Computed values

1. IrCuAl6 (space group P-6m2): PET-MAD-S 1.6 (machine-learned potential) conventional cell volume (8 atoms) 122.5 Å³, volume per atom 15.32 Å³
2. AlO(OH) (space group Cmc21): r²SCAN+rVV10 conventional cell volume (16 atoms) 126.7 Å³
3. MgZnSi2As4 (space group I-4): DFT (r2SCAN) conventional cell volume 359.2 Å³, number of formula units Z 2
4. NiTa<sub>3</sub>O<sub>8</sub> (space group Amm2): DFT (PBE) conventional cell volume 277.0 Å³, number of atoms in the cell 24
5. Sr<sub>2</sub>PtGe (space group R3m): MACE-MPA-0 (machine-learned potential) conventional cell volume (hexagonal axes) 400.0 Å³, number of formula units Z 3
6. Ti<sub>6</sub>In<sub>2</sub>O (space group P-3m1): N12 conventional cell volume 141.9 Å³, number of formula units Z 1, volume per atom 15.76 Å³
7. Sb2O3 (space group Pccn): r²SCAN+rVV10 conventional cell volume 326.0 Å³, number of atoms in the cell 20
8. La<sub>2</sub>Co<sub>2</sub>Al<sub>2</sub>C (space group C2/m): DFT (r2SCAN) conventional cell volume 266.6 Å³, number of atoms in the cell 14
9. Na<sub>3</sub>BaCa<sub>2</sub>P<sub>2</sub>Sb (space group Amm2): r²SCAN+D4 conventional cell volume (Z = 2) 473.5 Å³, volume per atom 26.31 Å³
10. ScCoRu (space group Imma): DFT (r2SCAN) conventional cell volume (Z = 4) 180.6 Å³
11. Pt<sub>8</sub>Al (space group I4/mmm): MEAM (force field) conventional cell volume (Z = 2) 266.5 Å³
12. Y2Zr2Rh3 (space group R-3m): DFT (PBEsol) conventional cell volume (hexagonal axes, 21 atoms) 433.4 Å³